Computed values

Compound, Symmetry, Theory, Result
B2O3, P212121, r2SCAN meta-GGA, closest B–O contact distance 1.36 Å
BaMg2Ag, R3m, r2SCAN meta-GGA, bandwidth of hyperbolic dispersion 0.00 eV; mean imaginary dielectric constant ε₂ due to interband transitions at wavelengths of 800 to 2500 nm 29
C17Fe5NiO16, P-1, HISS, theoretical band gap 2.7 eV
HfIr4Mg3, P4/mmm, r2SCAN meta-GGA, "ε″ (interband, 3 eV) 11; ε″ (interband, 5 eV) 10"